Within r2SCAN, RbCoH3 (P63/mmc) is found to have an energy cost of H2 loss of 0.39 eV per molecule and a relative mass loss Δm/m_0 for the first H2 release step of 0.68 %.